Within r2SCAN, Zn9Rh2Sr (space group I41/amd) is found to have a conventional cell volume of 768.0 Å³, a number of formula units Z of 4 and a volume per atom of 16.00 Å³.
Within PET-OMAD-S (machine-learned potential), InSb is found to have a volume of the unit cell (Z = 4) of 276.8 Å³ and a volume per atom of 34.60 Å³.
Within r2SCAN+D3(BJ)-ATM, Na2AgScCl6 (space group R-3) is found to have a volume of the conventional unit cell (hexagonal axes, 30 atoms) of 719.9 Å³ and a volume per atom of 24.00 Å³.
Within r2SCAN+rVV10, Li4PCl (space group I41/a) is found to have a unit cell volume of 419.8 Å³ and a number of atoms in the cell of 24.
Na4ScNbN4 (space group P2/m) was studied in PBEsol, where its volume of the conventional unit cell equals 159.8 Å³, its number of formula units Z equals 1 and its volume per atom equals 15.98 Å³.
Within r2SCAN+rVV10, RuLaSi (space group P4/nmm) is found to have a volume of the conventional unit cell of 127.6 Å³ and a number of atoms in the cell of 6.
Within Stillinger-Weber (force field), Zn5Se2Te3 (space group R3m) is found to have a unit cell volume (hexagonal axes) of 782.5 Å³, a number of formula units Z of 3 and a volume per atom of 26.08 Å³.
Within PBE, AlIn5N6 (space group P3m1) is found to have a volume of the unit cell (Z = 1) of 181.9 Å³ and a volume per atom of 15.16 Å³.
RhIr3B (space group R3m) was studied in r2SCAN, where its volume of the unit cell (hexagonal axes, Z = 3) equals 190.1 Å³ and its volume per atom equals 12.67 Å³.
cubic TiBaO3 was studied in PET-MAD-S 1.6+D3(BJ) (machine-learned potential), where its unit cell volume (Z = 1) equals 63.07 Å³.
Within r2SCAN, InAuZrMg (space group F-43m) is found to have a unit cell volume of 323.4 Å³ and a number of atoms in the cell of 16.
Within r2SCAN+rVV10, SnCs2I4 (space group I4/mmm) is found to have a conventional cell volume (Z = 2) of 711.2 Å³.